SnP2O7 (P21/c, no. 14), absolute temperature 600 K by DFT-r2SCAN → lattice thermal conductivity along the a axis within a single 100 nm grain 1.5 W m-1 K-1, κ_L ∥ b (within one 100 nm grain) 1.4 W m-1 K-1, phonon thermal conductivity in the c direction inside one 100 nm grain 1.5 W m-1 K-1
Au2Zn3Sn2 (P63/mmc, no. 194) by DFT-r2SCAN → interband part of Im ε(ω) at a photon energy of 0.5 eV 94, interband part of Im ε(ω) at a photon energy of 0.75 eV 49, interband part of Im ε(ω) at a photon energy of 1 eV 38, interband part of Im ε(ω) at a photon energy of 1.25 eV 39, interband part of Im ε(ω) at a photon energy of 1.5 eV 37, interband part of Im ε(ω) at a photon energy of 2 eV 31
A15 Ta3Au (Pm-3n), +1% uniaxial strain along [001] by EAM (force field) (remark: without LO-TO splitting) → highest optical phonon frequency at Γ 199 cm^-1
CaTiF6 (R-3) by DFT-r2SCAN → valence-band hole effective mass within the ab plane 12 m_e, hole mass parallel to the c-axis 12 m_e
Sn4TeSe2S (P2/m, no. 10) by r2SCAN+rVV10 → V/N 27 A^3/atom
Sn4S2Se5Te (P3m1, no. 156) by r2SCAN+rVV10 → lowest zone-center optical phonon frequency (negative if imaginary) 14.83 cm^-1
amorphous In62Sn38 oxide by r2SCAN+rVV10 (remark: a learned potential made the glass; this method failed its lab check; its conductivities tend to be low) → κ_AF at 100 K 0.449 W m-1 K-1, κ_AF at 150 K 0.594 W m-1 K-1, κ_AF at 200 K 0.694 W m-1 K-1, κ_AF at 250 K 0.764 W m-1 K-1, κ_AF at 400 K 0.870 W m-1 K-1, κ_AF at 500 K 0.902 W m-1 K-1
CoZrF6 (R-3), at 3 GPa by DFT-PBEsol → magnetization M 0.4 Bohr magnetons per atom
Na2TlBr3 (Immm, no. 71) by DFT-PBEsol → polycrystalline shear wave velocity 1.425 km s⁻¹, Debye temperature Θ_D from the average sound velocity 153.4 K
Ni7Rh (Fm-3m, no. 225) by DFT-r2SCAN → interband part of Im ε(ω) at a photon energy of 3 eV 10, interband part of Im ε(ω) at a photon energy of 5 eV 4.6
Li2CeCmMo4O16 (P-4) by DFT-HSE06 → theoretical E_gap 2.3 eV
Tc2P3 (C2/m), (100) surface, ending in P over P and P by DFT-r2SCAN → surface energy 1.3 J/m2
Rb2NaPu3O12 (R-3m) by DFT-r2SCAN → theoretical E_gap 1.2 eV
MgCdInCl5 (C2/c, no. 15) by r2SCAN+rVV10 → nearest-neighbour bond length d(Mg–Cl) 2.45 Å, nearest-neighbour bond length d(Cd–Cl) 2.47 Å, nearest-neighbour bond length d(In–Cl) 2.97 Å
InAl2P3 (Cc, no. 9) by DFT-r2SCAN → theoretical minimum direct band gap 2.15 eV
Sc3Ni2Zn (P4/mmm) by PBEsol+DMFT → largest long-lived d-shell local moment in the paramagnetic state 0.068 μB, maximum instantaneous local moment of a d shell 1.011 μB, mass enhancement m*/m 1.106
C8H14AgNO5S (P-1) by r2SCAN+rVV10 → convex hull distance ΔE_hull 157 meV/atom, cohesive energy per atom 4.44 eV per atom, density 2.13 g/cm3
CaV2O5 (Pmmn, no. 59) by GW (G0W0 from r2SCAN) (remark: doubtful) → theoretical widest gap in the density of states around E_F 2.690 eV
Zr3InN (R-3c, no. 167) by DFT-r2SCAN → unscreened plasma frequency 1.82 eV, root-mean-square Fermi velocity 2.02 ×10⁵ m/s, ρ_0 × λ 32.3 ×10⁻¹⁶ Ω m², min. plasma freq. 1.74 eV, largest principal plasma frequency 1.97 eV, figure of merit ρλ along the optimal transport axis 27.9 ×10⁻¹⁶ Ω m²
Nb3Sb2Te5 (I-43m, no. 217), NSP calculation by r2SCAN+rVV10 → ΔH_f -0.5 eV per atom
Ba2FeTaO6 (Fm-3m, no. 225) by CHGNet 0.3.0 (machine-learned potential) (remark: not the ground state) → V/N 14 A^3/atom
Ti3SnO8 (P2, no. 3), absolute temperature 600 K by DFT-r2SCAN → κ_lat 4.1 W m-1 K-1, isotopically pure lattice thermal conductivity 4.1 W m-1 K-1, lattice thermal conductivity of a polycrystal with 100 nm grains 3.4 W m-1 K-1, thermal diffusivity α (lattice only) 1.2 mm²/s, ρc_v 3.57 MJ/(m³ K), heat-capacity-weighted anharmonic linewidth (% of frequency) 5.0
CaY4Si3O13 (P63, no. 173) by DFT-r2SCAN → EFG tensor eigenvalue V_zz for Ca -3.20 ×10²¹ V/m², (V_xx − V_yy)/V_zz at the Ca site 0.00, Ca quadrupolar coupling magnitude 3.16 MHz, highest Ca NQR frequency 0.676 MHz, EFG tensor eigenvalue V_zz for Si -1.12 ×10²¹ V/m², (V_xx − V_yy)/V_zz at the Si site 0.95
NaHSeO4 (I-4, no. 82) by TASK → conduction-band effective mass 0.68 m_e
Ru (10-11) [P63/mmc]/LaCuOSe (101) [P4/nmm] stack by r2SCAN+rVV10 (remark: this method failed a lab check: work of separation) → W_sep 2.10 J/m2
Cs2Se3 (Cmc21) by r2SCAN + SOC (remark: The undoped crystal's own electrons and holes change the coefficient by 10 μV/K or more up to 10¹⁹ per cm³ at 900 K, and the second set's often at heavier doping and lower temperature too. Those values, of which some even have their sign reversed, hang on the gap, and on giving electrons and holes the same relaxation time. r2SCAN usually makes a gap too narrow. HSE06 gives these bands a gap of 1.63 eV) → intrinsic thermopower at 600 K with a scattering rate proportional to the density of states -874 uV/K, intrinsic thermopower at 900 K with a scattering rate proportional to the density of states -592 uV/K
KNOF2 (Pnma, no. 62) by DFT-r2SCAN → electron Fröhlich coupling constant 12.6, average longitudinal optical (LO) phonon energy 43 meV
BN (100) [F-43m]/BaZrO3 (100) [Pm-3m] heterojunction by r2SCAN+rVV10 with HSE06 band edges → valence-band offset (BN minus BaZrO3) 1.57 eV, conduction-band offset (BN minus BaZrO3) 2.68 eV
Ba2NiAs2 (Cmmm) by the learned potential PET-OMATPES, at its own relaxed structure and not DFT's → volume after relaxation with a machine learning potential 29.31 A^3/atom, MLIP formation energy (MLIP-relaxed structures) -0.987 eV per atom, MLIP energy above competing phases (MLIP-relaxed structures) 126 meV/atom
SrZrN2 (R-3m) by DFT-r2SCAN → binding energy E_b of the Frohlich hole polaron 73 meV, electron polaron binding energy (Fröhlich model) 56 meV
YZr9O20 (P1) by DFT-r2SCAN → effective density of states in the valence band at room temperature 7.3e+20 cm⁻³, separation of the two highest valence bands in the VBM spin channel 0.01 eV, splitting between the highest spin-up and highest spin-down valence states 0.01 eV
CdLaAuGa (F-43m, no. 216) by MS-PBEl → mean density of states in a window of roughly ±0.2 eV centred on E_F 0.380 states/eV per atom